DFT results

Q: What does SevenNet-0 (machine-learned potential) give for ZnCuO₂ [P3m1]?
A: The conventional cell volume (Z = 1) is 48.26 Å³.

Task: estimate the PET-MAD-S 1.6 (machine-learned potential) result for GaAl₅As₆ [P31m].
Answer: conventional cell volume 275.2 Å³ and number of formula units Z 1

Task: estimate the DFT (PBE) result for Co2AlBi [P21].
Answer: conventional cell volume 121.3 Å³ and number of formula units Z 2

Task: estimate the r2SCAN+rVV10 result for InZn₄K₃F₁₂ [Im3̄m].
Answer: conventional cell volume 529.2 Å³ and number of atoms in the cell 40